Simulation summary

| formula | symmetry | functional | resistivity times mean free path along worst axis [×10⁻¹⁶ Ω m²] |
|---|---|---|---|
| monoclinic Mo₂La₂Si₂C | C2/m | DFT (r2SCAN) | 77.0 |
| orthorhombic Ga₃Fe₄V | Fmmm | DFT (r2SCAN) | 38.7 |
| monoclinic GaRh₂La₄ | Cc | DFT (r2SCAN) | 42.8 |
| orthorhombic Al₄CuPdSc₂ | Amm2 | DFT (r2SCAN) | 49.0 |
| AgAuP4 | Cmmm | DFT (r2SCAN) | 33.4 |
| monoclinic Pd₅NiAs₄ | C2/m | DFT (r2SCAN) | 18.7 |
| monoclinic Pt₁₃Y₉ | C2/m | DFT (r2SCAN) | 32.0 |
| monoclinic Y₆P₂NS₃ | C2/m | DFT (r2SCAN) | 27.5 |